{"formula": "SnNbS2", "sg": "#194", "xc": "r²SCAN", "ħω_max [meV]": 52}